Calculated properties

With DFT-r2SCAN, we obtain for Zr$_2$Fe$_2$Cu in #15 an average nearest-neighbor distance at the 10-coordinate Fe site of 2.647 Å.